formula; symmetry; case; method; remark; result
TiTaFeNi intermetallic; F4̄3m; -; PBEsol+DMFT; -; "largest lasting moment of a d shell in the paramagnet 0.447 μB; largest instantaneous moment of a d shell 1.781 μB; mass enhancement of the quasiparticles 1.402"
BaAl₂Ti₂O₈ (barium aluminum titanium oxide); P3̄; Ge atom occupying an Al lattice site, substituted fraction x = 1/4; PBEsol+DMFT; -; "largest lasting moment of a d shell in the paramagnet 0.955 μB; largest instantaneous moment of a d shell 1.365 μB"
Zr₇Cr₆ intermetallic; R3̄m; lattice parameters set to Ta₇Cr₆ values; PBEsol+DMFT; -; "largest lasting moment of a d shell in the paramagnet 0.299 μB; largest instantaneous moment of a d shell 2.044 μB; mass enhancement of the quasiparticles 1.208"
Mn₂Co₃Au₃ intermetallic; Pmmm; -; PBEsol+DMFT; -; "largest lasting moment of a d shell in the paramagnet 3.673 μB; largest instantaneous moment of a d shell 3.800 μB"
CaCoMnGe₂ (calcium cobalt manganese germanide); I4̄m2; biaxially strained by +1.5% in the (001) plane, cell otherwise fixed; PBEsol+DMFT; -; "largest lasting moment of a d shell in the paramagnet 2.336 μB; largest instantaneous moment of a d shell 2.845 μB"
V₃Se₄ (vanadium selenide); P1̄; +2.25% uniaxial deformation along [100]; PBEsol+DMFT; -; "largest lasting moment of a d shell in the paramagnet 2.195 μB; largest instantaneous moment of a d shell 2.604 μB"
Nb₂Ta intermetallic; C2/m; -; PBEsol+DMFT; -; "largest lasting moment of a d shell in the paramagnet 0.149 μB; largest instantaneous moment of a d shell 1.737 μB; mass enhancement of the quasiparticles 1.079"
Sr₂RuAlO₆ (strontium ruthenium aluminum oxide); Fm3̄m; -; PBEsol+DMFT; not the ground state; "largest lasting moment of a d shell in the paramagnet 2.290 μB; largest instantaneous moment of a d shell 2.614 μB"
CoCu intermetallic; P4/nmm; at 10 GPa; PBEsol+DMFT; -; "largest lasting moment of a d shell in the paramagnet 0.807 μB; largest instantaneous moment of a d shell 1.597 μB; mass enhancement of the quasiparticles 2.296"
CoCuSb (cobalt copper antimonide); F4̄3m; -; PBEsol+DMFT; -; "largest lasting moment of a d shell in the paramagnet 0.484 μB; largest instantaneous moment of a d shell 1.477 μB; mass enhancement of the quasiparticles 1.725"
Bi₂Pd intermetallic; Fm3̄m; (110)-oriented surface, slab thickness = 7.2 Å; PBEsol+DMFT; -; "largest lasting moment of a d shell in the paramagnet 0.018 μB; largest instantaneous moment of a d shell 0.706 μB; mass enhancement of the quasiparticles 1.009"
TaMoCo₅Cu intermetallic; P4/mmm; -; PBEsol+DMFT; -; "largest lasting moment of a d shell in the paramagnet 0.253 μB; largest instantaneous moment of a d shell 1.764 μB; mass enhancement of the quasiparticles 1.486"
Mn2Ga2Se5; -; sheet, two layers, parallel, Se over a deeper Se; PBEsol+DMFT; -; "largest lasting moment of a d shell in the paramagnet 4.479 μB; largest instantaneous moment of a d shell 4.524 μB"
Co8Rh3; C2/m; -; PBEsol+DMFT; -; "largest lasting moment of a d shell in the paramagnet 0.739 μB; largest instantaneous moment of a d shell 1.641 μB; mass enhancement of the quasiparticles 2.036"
W₂Fe₃As (tungsten iron arsenide); P6₃/mmc; -; PBEsol+DMFT; -; "largest lasting moment of a d shell in the paramagnet 0.711 μB; largest instantaneous moment of a d shell 1.865 μB; mass enhancement of the quasiparticles 1.827"
cubic Heusler Mn₃Ge; -; -; PBEsol+DMFT; -; "largest lasting moment of a d shell in the paramagnet 2.469 μB; largest instantaneous moment of a d shell 2.869 μB"
RuCo₃ intermetallic; P6̄m2; (112̄0)-oriented surface, slab thickness = 6.4 Å; PBEsol+DMFT; -; "largest lasting moment of a d shell in the paramagnet 1.384 μB; largest instantaneous moment of a d shell 1.798 μB; mass enhancement of the quasiparticles 2.930"
Pd3Ni; I4/mmm; (100) surface, 3.8 Å film; PBEsol+DMFT; -; "largest lasting moment of a d shell in the paramagnet 0.881 μB; largest instantaneous moment of a d shell 1.069 μB"
Nb₂MoPt intermetallic; P4/mmm; -; PBEsol+DMFT; -; "largest lasting moment of a d shell in the paramagnet 0.116 μB; largest instantaneous moment of a d shell 1.732 μB; mass enhancement of the quasiparticles 1.090"
chromium(III) nitride (CrN); I4/mmm; -; PBEsol+DMFT; -; "largest lasting moment of a d shell in the paramagnet 2.669 μB; largest instantaneous moment of a d shell 2.919 μB"
Y₃NiIn₅ intermetallic; P6̄2m; -; PBEsol+DMFT; -; "largest lasting moment of a d shell in the paramagnet 0.043 μB; largest instantaneous moment of a d shell 1.001 μB; mass enhancement of the quasiparticles 1.031"
LaMn3Rh3P4; P-6m2; -; PBEsol+DMFT; -; "largest lasting moment of a d shell in the paramagnet 0.944 μB; largest instantaneous moment of a d shell 2.142 μB; mass enhancement of the quasiparticles 2.065"
Fe₅IrSi₂ (iron iridium silicide); P4̄m2; -; PBEsol+DMFT; -; "largest lasting moment of a d shell in the paramagnet 2.394 μB; largest instantaneous moment of a d shell 2.645 μB"
AlB2-type niobium diboride; -; shear strain of +2.25% between the [11̄00] and [112̄0] directions; PBEsol+DMFT; -; "largest lasting moment of a d shell in the paramagnet 0.083 μB; largest instantaneous moment of a d shell 1.678 μB; mass enhancement of the quasiparticles 1.061"
CaFeN₃ (calcium iron nitride); Cmcm; -; PBEsol+DMFT; -; "largest lasting moment of a d shell in the paramagnet 0.318 μB; largest instantaneous moment of a d shell 1.807 μB; mass enhancement of the quasiparticles 1.264"
Hf₅Pd intermetallic; P4/mmm; -; PBEsol+DMFT; -; "largest lasting moment of a d shell in the paramagnet 0.021 μB; largest instantaneous moment of a d shell 0.795 μB; mass enhancement of the quasiparticles 1.001"
Sn₂InPd₂RhY₃; Amm2; (010)-oriented surface, slab thickness = 6.6 Å; PBEsol+DMFT; -; "largest lasting moment of a d shell in the paramagnet 0.032 μB; largest instantaneous moment of a d shell 1.163 μB; mass enhancement of the quasiparticles 1.012"
Ta₄FeP (tantalum iron phosphide); P4/mcc; biaxially strained by -2.4% in the (001) plane; PBEsol+DMFT; -; "largest lasting moment of a d shell in the paramagnet 0.141 μB; largest instantaneous moment of a d shell 1.702 μB; mass enhancement of the quasiparticles 1.061"
FeCo₁₀Ni intermetallic; Pmm2; at 15 GPa; PBEsol+DMFT; -; "largest lasting moment of a d shell in the paramagnet 1.085 μB; largest instantaneous moment of a d shell 2.087 μB; mass enhancement of the quasiparticles 1.901"
hcp cobalt metal; -; Ga on a lattice site, substituted fraction x = 1/36; PBEsol+DMFT; -; "largest lasting moment of a d shell in the paramagnet 0.718 μB; largest instantaneous moment of a d shell 1.607 μB"
FeNbBC; P4/nmm; -; PBEsol+DMFT; -; "largest lasting moment of a d shell in the paramagnet 0.884 μB; largest instantaneous moment of a d shell 1.900 μB; mass enhancement of the quasiparticles 2.049"
CrPd₉Ag₂ intermetallic; P4/mmm; -; PBEsol+DMFT; not the ground state; "largest lasting moment of a d shell in the paramagnet 4.206 μB; largest instantaneous moment of a d shell 4.312 μB"